{"compound": "Pd₄FeCr", "space_group": "P4/mmm", "method": "DFT (r2SCAN)", "convex hull distance ΔE_hull [meV per atom]": 7, "cohesive energy E_c [eV/atom]": 4.26, "electronic density of states at the Fermi level N(E_F) [per eV per atom]": 0.74, "unrenormalised electronic heat capacity coefficient [mJ/(mol K²)]": 10.44, "density [g cm⁻³]": 10.29}
{"compound": "La₆As₃TeS₂", "space_group": "C2/m", "method": "r2SCAN+rVV10", "convex hull distance ΔE_hull [meV per atom]": 27, "cohesive energy E_c [eV/atom]": 5.66, "electronic density of states at the Fermi level N(E_F) [per eV per atom]": 0.39, "unrenormalised electronic heat capacity coefficient [mJ/(mol K²)]": 11.0, "density [g cm⁻³]": 6.01, "SOC-corrected formation energy [eV/atom]": -2.059}
{"compound": "Pt₃SrP", "space_group": "Cmcm", "method": "DFT (r2SCAN)", "convex hull distance ΔE_hull [meV per atom]": 33, "cohesive energy E_c [eV/atom]": 5.35, "electronic density of states at the Fermi level N(E_F) [per eV per atom]": 0.45, "unrenormalised electronic heat capacity coefficient [mJ/(mol K²)]": 5.35, "density [g cm⁻³]": 12.7, "SOC-corrected formation energy [eV/atom]": -0.864, "measured": "Pt3SrP (P4/nmm): Sommerfeld coefficient = 12.7 mJ/(mol K²) (polycrystal, specific heat)"}
{"compound": "La2Pt3GaSi4", "space_group": "P-4m2", "method": "DFT (r2SCAN)", "convex hull distance ΔE_hull [meV per atom]": 0.0, "cohesive energy E_c [eV/atom]": 5.71, "electronic density of states at the Fermi level N(E_F) [per eV per atom]": 0.32, "unrenormalised electronic heat capacity coefficient [mJ/(mol K²)]": 7.6, "density [g cm⁻³]": 9.43, "SOC-corrected formation energy [eV/atom]": -1.068}
{"compound": "Zn₅Ba", "space_group": "Cmcm", "method": "DFT (r2SCAN)", "phonon contribution to the entropy (T = 50 K) [J/(mol K)]": 33.6, "phonon contribution to the entropy (T = 100 K) [J/(mol K)]": 97.2, "phonon contribution to the entropy (T = 200 K) [J/(mol K)]": 186.6, "phonon contribution to the entropy (T = 298 K) [J/(mol K)]": 243.6, "phonon contribution to the entropy (T = 600 K) [J/(mol K)]": 346.2, "phonon contribution to the entropy (T = 1000 K) [J/(mol K)]": 422.4}
{"compound": "Mg₂CaAsP", "space_group": "P3m1", "method": "DFT (r2SCAN)", "phonon contribution to the entropy (T = 50 K) [J/(mol K)]": 8.0, "phonon contribution to the entropy (T = 100 K) [J/(mol K)]": 36.5, "phonon contribution to the entropy (T = 200 K) [J/(mol K)]": 95.0, "phonon contribution to the entropy (T = 298 K) [J/(mol K)]": 138.5, "phonon contribution to the entropy (T = 600 K) [J/(mol K)]": 221.0, "phonon contribution to the entropy (T = 1000 K) [J/(mol K)]": 284.0}
{"compound": "Zn₆AgCu₅", "space_group": "Cmmm", "method": "DFT (r2SCAN)", "convex hull distance ΔE_hull [meV per atom]": 30, "cohesive energy E_c [eV/atom]": 2.67, "electronic density of states at the Fermi level N(E_F) [per eV per atom]": 0.23, "unrenormalised electronic heat capacity coefficient [mJ/(mol K²)]": 6.5, "density [g cm⁻³]": 8.71}
{"compound": "Fe₃MnP₂", "space_group": "Pm", "method": "DFT (r2SCAN)", "convex hull distance ΔE_hull [meV per atom]": 27, "cohesive energy E_c [eV/atom]": 4.40, "electronic density of states at the Fermi level N(E_F) [per eV per atom]": 0.46, "unrenormalised electronic heat capacity coefficient [mJ/(mol K²)]": 6.54, "density [g cm⁻³]": 6.94}
{"compound": "Au₅La₃", "space_group": "Fdd2", "method": "DFT (r2SCAN)", "convex hull distance ΔE_hull [meV per atom]": 42, "cohesive energy E_c [eV/atom]": 4.46, "electronic density of states at the Fermi level N(E_F) [per eV per atom]": 0.61, "unrenormalised electronic heat capacity coefficient [mJ/(mol K²)]": 11.52, "density [g cm⁻³]": 11.49, "SOC-corrected formation energy [eV/atom]": -0.868}
{"compound": "Eu2ZnVO2S2", "space_group": "P3m1", "method": "DFT (r2SCAN)", "convex hull distance ΔE_hull [meV per atom]": 222, "cohesive energy E_c [eV/atom]": 4.84, "electronic density of states at the Fermi level N(E_F) [per eV per atom]": 0.33, "unrenormalised electronic heat capacity coefficient [mJ/(mol K²)]": 6.24, "density [g cm⁻³]": 5.81}
{"compound": "PtPd₄Fe₂", "space_group": "Immm", "method": "DFT (r2SCAN)", "convex hull distance ΔE_hull [meV per atom]": 108, "cohesive energy E_c [eV/atom]": 4.58, "electronic density of states at the Fermi level N(E_F) [per eV per atom]": 0.63, "unrenormalised electronic heat capacity coefficient [mJ/(mol K²)]": 10.43, "density [g cm⁻³]": 11.88, "SOC-corrected formation energy [eV/atom]": -0.092}
{"compound": "Pd₈Sr₂P", "space_group": "Amm2", "method": "DFT (r2SCAN)", "convex hull distance ΔE_hull [meV per atom]": 0.0, "cohesive energy E_c [eV/atom]": 4.23, "electronic density of states at the Fermi level N(E_F) [per eV per atom]": 0.43, "unrenormalised electronic heat capacity coefficient [mJ/(mol K²)]": 11.1, "density [g cm⁻³]": 8.58}
{"compound": "Co7Ir", "space_group": "P4/mmm", "method": "PBEsol+DMFT", "Sommerfeld parameter γ [mJ/(mol K²)]": 283.12}
{"compound": "Au₂ScCa", "space_group": "P4/mmm", "method": "DFT (r2SCAN)", "convex hull distance ΔE_hull [meV per atom]": 17, "cohesive energy E_c [eV/atom]": 4.08, "electronic density of states at the Fermi level N(E_F) [per eV per atom]": 0.67, "unrenormalised electronic heat capacity coefficient [mJ/(mol K²)]": 6.28, "density [g cm⁻³]": 9.30, "SOC-corrected formation energy [eV/atom]": -0.871}
{"compound": "GaCu₃", "space_group": "I4/mmm", "method": "DFT (r2SCAN)", "convex hull distance ΔE_hull [meV per atom]": 7, "cohesive energy E_c [eV/atom]": 3.73, "electronic density of states at the Fermi level N(E_F) [per eV per atom]": 0.28, "unrenormalised electronic heat capacity coefficient [mJ/(mol K²)]": 2.60, "density [g cm⁻³]": 8.91}
{"compound": "GaPd₄La", "space_group": "Cmmm", "method": "PBEsol+DMFT", "Sommerfeld parameter γ [mJ/(mol K²)]": 4.182}
{"compound": "ordered CaIrGa₁.₅Al₀.₅", "space_group": "Cm", "method": "DFT (r2SCAN)", "convex hull distance ΔE_hull [meV per atom]": 84, "cohesive energy E_c [eV/atom]": 4.51, "electronic density of states at the Fermi level N(E_F) [per eV per atom]": 0.47, "unrenormalised electronic heat capacity coefficient [mJ/(mol K²)]": 4.48, "density [g cm⁻³]": 7.46, "SOC-corrected formation energy [eV/atom]": -0.681}
{"compound": "NiPt₂Si₃", "space_group": "R3m", "system": "(112̄0) biaxial strain, ε = -2%", "method": "PBEsol+DMFT", "Sommerfeld parameter γ [mJ/(mol K²)]": 6.102}
{"compound": "niobium monosulfide (NbS)", "space_group": "P6̄m2", "system": "(101̄0) biaxial strain, ε = -1%", "method": "PBEsol+DMFT", "Sommerfeld parameter γ [mJ/(mol K²)]": 3.594}
{"compound": "BiSnTi", "space_group": "Fddd", "method": "DFT (r2SCAN)", "convex hull distance ΔE_hull [meV per atom]": 43, "cohesive energy E_c [eV/atom]": 3.61, "electronic density of states at the Fermi level N(E_F) [per eV per atom]": 0.46, "unrenormalised electronic heat capacity coefficient [mJ/(mol K²)]": 3.27, "density [g cm⁻³]": 8.98, "SOC-corrected formation energy [eV/atom]": -0.174}
{"compound": "NiMg₃O₄", "space_group": "Pm3̄m", "method": "r2SCAN+U", "phonon contribution to the entropy (T = 50 K) [J/(mol K)]": 1.6, "phonon contribution to the entropy (T = 100 K) [J/(mol K)]": 14.4, "phonon contribution to the entropy (T = 200 K) [J/(mol K)]": 64.8, "phonon contribution to the entropy (T = 298 K) [J/(mol K)]": 117.6, "phonon contribution to the entropy (T = 600 K) [J/(mol K)]": 236.8, "phonon contribution to the entropy (T = 1000 K) [J/(mol K)]": 334.4}
{"compound": "MoWNb", "space_group": "C2/m", "method": "DFT (r2SCAN)", "convex hull distance ΔE_hull [meV per atom]": 37, "cohesive energy E_c [eV/atom]": 6.75, "electronic density of states at the Fermi level N(E_F) [per eV per atom]": 0.46, "unrenormalised electronic heat capacity coefficient [mJ/(mol K²)]": 3.24, "density [g cm⁻³]": 12.57, "SOC-corrected formation energy [eV/atom]": -0.060}
{"compound": "LaBa₂As₂Cl", "space_group": "P3̄m1", "method": "r2SCAN, harmonic", "upper bound over lower bound of the lowest forbidden phonon frequency range (DFT-r2SCAN, 1 if there is none)": 1, "phonon zero-point energy computed with the r2SCAN functional [meV per atom]": 19.6, "vibrational contribution to the entropy at 298 K using the r²SCAN functional [J/(mol K)]": 261.6}
{"compound": "Al₄NiLa₂Ge₂", "space_group": "I4/mmm", "method": "DFT (r2SCAN)", "convex hull distance ΔE_hull [meV per atom]": 46, "cohesive energy E_c [eV/atom]": 4.52, "electronic density of states at the Fermi level N(E_F) [per eV per atom]": 0.43, "unrenormalised electronic heat capacity coefficient [mJ/(mol K²)]": 9.27, "density [g cm⁻³]": 5.41}
{"compound": "a-Co₆₈B₃₂", "method": "DFT (r2SCAN)", "remark": "a learned potential made the glass", "phonon contribution to the entropy at 300 K [k_B per atom]": 2.67, "zero-point energy [meV per atom]": 56.9}
{"compound": "Al₄GaAg₃La₂", "space_group": "P4̄m2", "method": "DFT (r2SCAN)", "convex hull distance ΔE_hull [meV per atom]": 32, "cohesive energy E_c [eV/atom]": 3.81, "electronic density of states at the Fermi level N(E_F) [per eV per atom]": 0.40, "unrenormalised electronic heat capacity coefficient [mJ/(mol K²)]": 9.4, "density [g cm⁻³]": 6.13}
{"compound": "Sc2MgAg", "space_group": "P4/mmm", "method": "DFT (r2SCAN)", "convex hull distance ΔE_hull [meV per atom]": 11, "cohesive energy E_c [eV/atom]": 3.30, "electronic density of states at the Fermi level N(E_F) [per eV per atom]": 0.83, "unrenormalised electronic heat capacity coefficient [mJ/(mol K²)]": 7.84, "density [g cm⁻³]": 4.30}
{"compound": "ZnCa₃Sr₄", "space_group": "P4/mmm", "method": "DFT (r2SCAN)", "convex hull distance ΔE_hull [meV per atom]": 43, "cohesive energy E_c [eV/atom]": 1.89, "electronic density of states at the Fermi level N(E_F) [per eV per atom]": 1.17, "unrenormalised electronic heat capacity coefficient [mJ/(mol K²)]": 22.00, "density [g cm⁻³]": 2.52}
{"compound": "CaCu6Si2", "space_group": "P4/mmm", "method": "DFT (r2SCAN)", "convex hull distance ΔE_hull [meV per atom]": 27, "cohesive energy E_c [eV/atom]": 4.08, "electronic density of states at the Fermi level N(E_F) [per eV per atom]": 0.27, "unrenormalised electronic heat capacity coefficient [mJ/(mol K²)]": 5.76, "density [g cm⁻³]": 6.27}
{"compound": "Al₂ZnAgSc₄", "space_group": "R3̄m", "method": "DFT (r2SCAN)", "convex hull distance ΔE_hull [meV per atom]": 7, "cohesive energy E_c [eV/atom]": 3.86, "electronic density of states at the Fermi level N(E_F) [per eV per atom]": 0.66, "unrenormalised electronic heat capacity coefficient [mJ/(mol K²)]": 12.48, "density [g cm⁻³]": 4.34}
{"compound": "Fr2LaF6", "space_group": "P-62m", "method": "DFT (r2SCAN)", "convex hull distance ΔE_hull [meV per atom]": 61, "electronic density of states at the Fermi level N(E_F) [per eV per atom]": 1.22, "unrenormalised electronic heat capacity coefficient [mJ/(mol K²)]": 25.92, "density [g cm⁻³]": 6.24, "SOC-corrected formation energy [eV/atom]": -3.246}
{"compound": "MnV2O6", "space_group": "C2/c", "method": "r2SCAN+U", "phonon contribution to the entropy (T = 50 K) [J/(mol K)]": 15.3, "phonon contribution to the entropy (T = 100 K) [J/(mol K)]": 50.4, "phonon contribution to the entropy (T = 200 K) [J/(mol K)]": 124.2, "phonon contribution to the entropy (T = 298 K) [J/(mol K)]": 183.6, "phonon contribution to the entropy (T = 600 K) [J/(mol K)]": 314.1, "phonon contribution to the entropy (T = 1000 K) [J/(mol K)]": 421.2, "measured": "MnV2O6 (C2/m): standard entropy = 198.7 J/(mol K) (298 K)"}